DFT results

Q: What does r2SCAN meta-GGA give for IrTi₄Al₅ (space group P4/mmm)?
A: The unit cell volume (Z = 1) is 156.7 Å³.

Task: estimate the r2SCAN meta-GGA result for beta-MgAgSb (space group P4/nmm).
Answer: unit cell volume 133.2 Å³ and number of atoms in the cell 6

Q: What does r2SCAN+rVV10 give for Al2Te2S (space group Cc)?
A: The unit cell volume (Z = 4) is 576.6 Å³ and the volume per atom is 28.83 Å³.

Q: What does r2SCAN+rVV10 give for Tl₂CdO₂Cl₄ (space group P2₁/m)?
A: The unit cell volume (Z = 2) is 402.7 Å³.